With r2SCAN+SOC, we obtain for Ba4Al (space group I4/m) a unit cell volume (10 atoms) of 526.2 Å³.
With revPBE, we obtain for Ba2B10O17 (space group P-1, #2) (remark: it relaxed far from the starting structure) a unit cell volume (58 atoms) of 676.9 Å³.
With optB88-vdW, we obtain for Al2CS (space group I-42d, #122) a unit cell volume of 246.7 Å³ and a number of atoms in the cell of 16.
With r2SCAN+U, we obtain for CsKVF7 (space group Pmmn, #59) a unit cell volume (20 atoms) of 343.4 Å³ and a volume per atom of 17.17 Å³.
Calculations on zinc nitride fluoride (Zn2NF) (space group Fd-3m, #227) with DFT (PBEsol) yield a unit cell volume (Z = 16) of 699.2 Å³ and a volume per atom of 10.93 Å³.
Calculations on HfWTc2 (space group Fm-3m, #225) with DFT (r2SCAN) yield a unit cell volume of 255.5 Å³ and a number of atoms in the cell of 16.
With r2SCAN+rVV10, we obtain for RaSrMgSb2 (space group Cmc21, #36) a unit cell volume of 728.8 Å³ and a number of atoms in the cell of 20.
With DFT (LDA), we obtain for BiSb3SeTe5 (space group Pm) a unit cell volume of 309.2 Å³ and a number of formula units Z of 1.
Calculations on 4H-silicon carbide with SevenNet-l3i5 (machine-learned potential) yield a unit cell volume of 83.94 Å³ and a number of formula units Z of 4.
Calculations on BaRu2B2 (space group I4/mmm, #139) with DFT (r2SCAN) yield a unit cell volume of 180.8 Å³ and a number of atoms in the cell of 10.
Calculations on Rb2Au6SiGe (space group R3m, #160) with optB88-vdW yield a unit cell volume (hexagonal axes, 30 atoms) of 732.3 Å³.
With PBE+D3(BJ), we obtain for Ga2SeS (space group P63mc, #186) a unit cell volume of 183.9 Å³ and a number of formula units Z of 2.